{"formula": "Mg2SnSiN4", "sg": "I-42m", "case": "at 300 K", "xc": "r2SCAN", "phonon frequency below which 50% of the heat is carried for a grain size of 100 nm [1/cm]": 139, "phonon frequency below which 90% of the heat is carried for a grain size of 100 nm [1/cm]": 340}